Sc₄AuC₂Bi in P6̄m2 by DFT-r2SCAN => cell volume 142.5 Å³, number of formula units Z 1, volume per atom 17.81 Å³